Compound & Space group & Functional & Anisotropic Eliashberg Tc (r2SCAN, with any spin-orbit correction) [K] \\
\hline
orthorhombic ScNiGe & Pnma, orthorhombic & anisotropic Eliashberg theory in r2SCAN & 0.2 \\